DFT results

[r2SCAN with HSE06 band edges] BaAgSeF (space group P4/nmm, #129), v_Ba defect, in the growth limit that most favours this defect (remark: further charges may be stable): defect formation energy ΔH_D,q (q = -2, E_F = E_V) = 2.66 eV
[r2SCAN meta-GGA] Y2ZnGa9 (space group P4/mmm, #123): average Bader volume of Y = 15.6 Å^3, average Bader volume of Zn = 14.7 Å^3, average Bader volume of Ga = 19.6 Å^3
[HSE06 hybrid DFT] Tl2UO6 (space group P321, #150): calculated electronic band gap = 2.51 eV
[r2SCAN+rVV10] Cs3HBr2 (space group P-3m1): electron effective mass in the ab plane = 0.49 m_0, electron effective mass along the c axis = 0.56 m_0
[PBEsol+D3(BJ)] In4Al2PAs5 (space group P3m1, #156): formation energy = -0.19 eV per atom
[r2SCAN+rVV10] La3AlSe6 (space group Cmc2_1, #36): formation energy = -2.01 eV per atom
[r2SCAN meta-GGA] CuTi(PO4)2 (space group P21/m): calculated min. direct gap = 1.66 eV
[HSE06 with spin–orbit coupling] Ag2CdSnTe4 (space group I-42m, #121): σ_a/τ (undoped, 300 K) = 0.00045 ×10¹⁸ per Ω m s, σ_a/τ (undoped, 600 K) = 0.053 ×10¹⁸ per Ω m s, σ_a/τ (undoped, 900 K) = 0.34 ×10¹⁸ per Ω m s, ratio of c-axis electrical conductivity to relaxation time at 300 K without doping = 0.00045 ×10¹⁸ per Ω m s, ratio of c-axis electrical conductivity to relaxation time at 600 K without doping = 0.053 ×10¹⁸ per Ω m s, ratio of c-axis electrical conductivity to relaxation time at 900 K without doping = 0.32 ×10¹⁸ per Ω m s
[r2SCAN meta-GGA] CaMgZnAl (space group F-43m, #216): absorptive part of the interband relative permittivity at 3 eV = 13, absorptive part of the interband relative permittivity at 5 eV = 3.2
[DFT-LDA] Mg2PdH4 (space group I4/mmm): calculated electronic band gap = 0.00 eV
[HSE06 hybrid DFT] Ni3GeS4 (space group C2, #5), (111)-oriented surface, S-terminated, with 3 S beneath, from the bulk band edges: surface electron affinity (EA) = 5.04 eV
[SCAN] Ta2ZrMoP4 (space group Pmm2) (remark: doubtful: it includes the strain energy of another functional's geometry): formation energy = -0.96 eV per atom
[r2SCAN meta-GGA] LaMnCuC (space group P4/nmm, #129): rigidity modulus = 38.6 GPa, Young modulus = 102 GPa, ν = 0.32, crystal density = 7.11 g cm⁻³, bulk modulus = 94.4 GPa, A^U = 1.9
[HSE06 hybrid DFT] GaCrTe3 (space group Pnma, #62): calculated electronic band gap = 0.72 eV
[r2SCAN meta-GGA] ScUS3 (space group Cmcm, #63), calculated at 600 K: median free path of the heat carriers = 8.7 nm, median heat-carrier speed = 2.4 km s⁻¹, median lifetime of heat-carrying phonons = 5.3 ps
[HSE06 hybrid DFT] zinc blende boron arsenide, v_B-v_As associate (remark: v_As–v_B(-1) can rearrange into a lower defect; v_As–v_B can rearrange into a lower defect): total spin moment for q = -1 = 1 μB